Pt8Rh2Co (C2/m) | r2SCAN meta-GGA | volume 14.8 Å3/atom
Sn2TiZrSe2 (P4mm) | MACE-MPA-0 (machine-learned potential) | volume 21.7 Å3/atom
Sc2Rb2Sb2S (I4/mmm) | r2SCAN+rVV10 | volume 31.6 Å3/atom
CdCaK2P2 (Ibam) | r2SCAN+rVV10 | volume 27.9 Å3/atom
Co2Cu3In5 (P3m1), at 8 GPa | SevenNet-l3i5 (machine-learned potential) | volume 16.6 Å3/atom
SnGa3Pd4Sr2 (P-4m2) | r2SCAN meta-GGA | volume 20.7 Å3/atom
SnK2Cl2F4 (I4/mmm) | r2SCAN meta-GGA | volume 23.2 Å3/atom
IrPt5 (C2/m) | DFT (PBEsol) | volume 14.9 Å3/atom
CoTiGe (P-62m), -0.8% uniaxial strain along [0001] | SevenNet-0 (machine-learned potential) | volume 13.8 Å3/atom
TaSe5 (Cmcm) | r2SCAN+D4 | volume 25.1 Å3/atom
MoHgN2 (P6_3mc) | r2SCANh | volume 12.2 Å3/atom
Ta2Ni4O9 (P-3c1) | r2SCAN meta-GGA | volume 10.5 Å3/atom
Al2GaIn2P3Sb2 (Cm) | HSE06 hybrid DFT | volume 25.6 Å3/atom
FeYSi (P4/nmm) | r2SCAN meta-GGA | volume 18.4 Å3/atom
NbLiNaBr6 (P-31c) | r2SCAN+rVV10 | volume 27.6 Å3/atom
Lu2BaAs2 (I4/mmm) | r2SCAN meta-GGA | volume 29.2 Å3/atom
In2AsP (P4/mmm), 3 + 3 superlattice | MACE-MPA-0 (machine-learned potential) | volume 22.3 Å3/atom
Ba3In2O5Se (P4/mmm) | DFT-LDA | volume 18.0 Å3/atom
KIBr (C2/m) | HSE06 hybrid DFT | volume 47.9 Å3/atom
quadruple perovskite Fe4CdCu3O12 | r2SCAN+U | volume 9.9 Å3/atom
SnGaCu (P4/nmm) | PET-MAD-S 1.6 (machine-learned potential) | volume 19.1 Å3/atom
PtTiSi (F-43m), +3% biaxial strain in the (110) plane | r2SCAN meta-GGA | volume 17.4 Å3/atom
MgTiRhAl (F-43m) | r2SCAN meta-GGA | volume 15.1 Å3/atom
Al4NAs2Bi (I-4) | DFT (PBEsol) | volume 20.5 Å3/atom